Simulation summary

When BaIrMgO6 [P312] is calculated with r2SCAN meta-GGA, the largest local spin moment inside an integration sphere is 0.32 μ_B.
When Ir(HF2)F4 [C2/m] is calculated with r2SCAN+rVV10, the largest local spin moment inside an integration sphere is 0.86 μ_B.
We ran r2SCAN meta-GGA on B4Np [P4/mbm] and found that its largest local spin moment inside an integration sphere is 3.31 μ_B and its min E(other magnetic orders) − min E(altermagnetic orders) is -148 meV per magnetic atom.
When Ce2Zn17 [R-3m] is calculated with r2SCAN meta-GGA, the largest local spin moment inside an integration sphere is 0.94 μ_B.
When C2CoLi2O6 [P2_1/c] is calculated with r2SCAN+U, the largest local spin moment inside an integration sphere is 2.59 μ_B, the average spin splitting within 1 eV below the valence band maximum is 0.028 eV, the mean spin-splitting energy over the first 1 eV of the unoccupied bands is 0.001 eV and the min E(other magnetic orders) − min E(altermagnetic orders) is 0.2 meV per magnetic atom.
When KCuPaS3 [Cmcm] is calculated with r2SCAN meta-GGA, the largest local spin moment inside an integration sphere is 0.93 μ_B.
When Ca2CoCuN [P4/mmm] is calculated with r2SCAN meta-GGA, the largest local spin moment inside an integration sphere is 1.14 μ_B.
When Li2AgRuCl8 [P2/m] is calculated with r2SCAN meta-GGA, the largest local spin moment inside an integration sphere is 1.36 μ_B.
When Ca3RuN3 [Cmcm] is calculated with r2SCAN meta-GGA, the largest local spin moment inside an integration sphere is 0.39 μ_B.
When Mg2NiWO6 [R3] is calculated with r2SCAN+U, the largest local spin moment inside an integration sphere is 1.69 μ_B.
We ran r2SCAN meta-GGA on V2Pd9Zn [P4/mmm] and found that its largest local spin moment inside an integration sphere is 1.62 μ_B.
We ran r2SCAN meta-GGA on Sr2CoGe2 [C2/m] and found that its largest local spin moment inside an integration sphere is 1.62 μ_B.
We ran r2SCAN+rVV10 on LuCmTe3 [Cmcm] and found that its largest local spin moment inside an integration sphere is 6.86 μ_B.
We ran r2SCAN+U+rVV10 on Fr2NiO2 [I4/mmm] and found that its largest local spin moment inside an integration sphere is 1.34 μ_B.
When Sc4CoCu [P4/mmm] is calculated with r2SCAN meta-GGA, the largest local spin moment inside an integration sphere is 1.40 μ_B.
We ran r2SCAN+U on Ni4Mo4O17(O2) [P1] and found that its largest local spin moment inside an integration sphere is 1.86 μ_B.
We ran r2SCAN+rVV10 on NY2 [P-3m1] and found that its largest local spin moment inside an integration sphere is 0.13 μ_B.
When KNiPO4 [Pna21] is calculated with r2SCAN+U, the largest local spin moment inside an integration sphere is 1.69 μ_B, the average spin splitting within 1 eV below the valence band maximum is 0.014 eV, the mean spin-splitting energy over the first 1 eV of the unoccupied bands is 0.007 eV and the min E(other magnetic orders) − min E(altermagnetic orders) is 0.8 meV per magnetic atom.
We ran r2SCAN meta-GGA on G-phase Co16Ge7Ta6 and found that its largest local spin moment inside an integration sphere is 1.28 μ_B and its min E(other magnetic orders) − min E(altermagnetic orders) is -52 meV per magnetic atom.
When Al2HfSc4 [R-3m] is calculated with r2SCAN meta-GGA, the largest local spin moment inside an integration sphere is 0.32 μ_B.
We ran r2SCAN meta-GGA on B8Fe6Ta7 [P6/m] and found that its largest local spin moment inside an integration sphere is 1.64 μ_B.
We ran r2SCAN meta-GGA on O4OsSr [Pbcm] and found that its largest local spin moment inside an integration sphere is 0.65 μ_B, its average spin splitting within 1 eV below the valence band maximum is 0.018 eV, its mean spin-splitting energy over the first 1 eV of the unoccupied bands is 0.009 eV, its maximum spin polarisation of the current is 8 % and its min E(other magnetic orders) − min E(altermagnetic orders) is 10 meV per magnetic atom.
We ran r2SCAN meta-GGA on Ba4MgIr3O12 [R-3m] and found that its largest local spin moment inside an integration sphere is 0.65 μ_B.
When La4CrGa12 [Im-3m] is calculated with r2SCAN meta-GGA, the largest local spin moment inside an integration sphere is 3.68 μ_B.
We ran r2SCAN+U on CoGa2GeO6 [C2/c] and found that its largest local spin moment inside an integration sphere is 2.59 μ_B.
When IrMn2Te6 [P-31m] is calculated with r2SCAN+rVV10, the largest local spin moment inside an integration sphere is 3.64 μ_B.
We ran r2SCAN+U on Co3Fe4(PO4)6 [P-1] and found that its largest local spin moment inside an integration sphere is 3.97 μ_B.
We ran r2SCAN meta-GGA on AuCHf2V [P4/mmm] and found that its largest local spin moment inside an integration sphere is 1.20 μ_B.
We ran r2SCAN+U on AuCoNa4O5 [Cmcm] and found that its largest local spin moment inside an integration sphere is 2.75 μ_B.
We ran r2SCAN meta-GGA on VNi2Pt [I4/mmm] and found that its largest local spin moment inside an integration sphere is 0.74 μ_B.
We ran r2SCAN meta-GGA on F5Pd2Rb [Imma] and found that its largest local spin moment inside an integration sphere is 1.36 μ_B, its average spin splitting within 1 eV below the valence band maximum is 0.049 eV, its mean spin-splitting energy over the first 1 eV of the unoccupied bands is 0.084 eV and its min E(other magnetic orders) − min E(altermagnetic orders) is 1.6 meV per magnetic atom.
We ran r2SCAN meta-GGA on AsFeTa [Pnma] and found that its largest local spin moment inside an integration sphere is 1.49 μ_B and its min E(other magnetic orders) − min E(altermagnetic orders) is -41 meV per magnetic atom.